Computed values

crystal & space group & functional & highest zone-centre vibrational wavenumber excluding the longitudinal-optical (LO) shift [cm-1] & scattering efficiency S of the strongest band at Raman shifts from 120 to 400 cm⁻¹ [10⁻⁹ per cm and steradian] & integrated intensity of the strongest Raman peak between 120 and 400 cm⁻¹ relative to the whole spectrum [%] & combined scattering efficiency of all Raman peaks from 120 to 400 cm⁻¹ (longitudinal optical phonons omitted) [10⁻⁹ per cm and steradian] \\
\hline
tetragonal Ba$_{4}$Hf$_{3}$O$_{10}$ & I4/mmm, tetragonal & DFT (r2SCAN) & 709 & 18.3 & 21 & 38.5 \\